Ba₃O₈Ti₃ (space group No. 63) by r2SCAN+rVV10 -> unit-cell volume (Z = 4) 795.8 Å³, volume per atom 14.21 Å³
N₄Nb₄O₃S (space group No. 1) by r2SCAN+D3(BJ)-ATM -> volume of the unit cell 139.5 Å³, number of atoms in the cell 12, volume per atom 11.62 Å³
Ir₄RhW₅ (space group No. 123) by r2SCAN meta-GGA -> cell volume (10 atoms) 148.4 Å³
CsAlS2 (space group Ama2) by r2SCAN meta-GGA -> conventional cell volume 556.2 Å³, number of formula units Z 4
AsNbO₄ (space group No. 62) by r2SCAN+D4 -> cell volume V (Z = 4) 328.1 Å³
NiPdSi (space group No. 129) by N12 -> cell volume V (Z = 2) 74.91 Å³
CdNi₂Pr₂ (space group No. 65) by r2SCAN meta-GGA -> conventional cell volume 223.5 Å³, number of atoms in the cell 10, volume per atom 22.35 Å³
Au₂CSV (space group No. 187) by BLYP -> conventional cell volume 91.15 Å³, number of atoms in the cell 5
AsBaCu (space group No. 109) by r2SCAN meta-GGA -> unit cell volume 298.7 Å³, number of formula units Z 4, volume per atom 24.89 Å³
AgSTl (space group No. 129) by r2SCAN meta-GGA -> unit cell volume 143.6 Å³, number of formula units Z 2
Ba₄GaMn₃O₂₈P₈ (space group No. 1) by r2SCAN+U -> conventional cell volume (44 atoms) 591.4 Å³
C₂HfTi (space group No. 166) by GGA-PBE -> unit-cell volume (hexagonal axes, 12 atoms) 136.8 Å³
HfMoN₂ (space group No. 187) by r2SCAN meta-GGA -> cell volume 43.10 Å³, number of atoms in the cell 4
Fe₇Mn (space group No. 229) by r2SCAN meta-GGA -> cell volume (Z = 2) 193.9 Å³
Ca₃Se₄Sn (space group No. 166) by r2SCAN meta-GGA -> cell volume (hexagonal axes, Z = 3) 639.6 Å³
TaWS2Se2 (space group P3m1) by r2SCAN+rVV10 -> volume of the conventional unit cell (Z = 1) 120.6 Å³